HSE predicts that a defect pair of F replacing O and Mg replacing Hf (F_O–Mg_Hf) in HfZrO₄ [Pc] (ordered arrangement of the alloy atoms) (remark: the host may rearrange around F_O–Mg_Hf(+1); shallow levels aren't counted) has a highest stable q of 1 e.